DFT-r2SCAN run on Au₈In₂Si [Cm, monoclinic] finished: formation energy = -0.07 eV per atom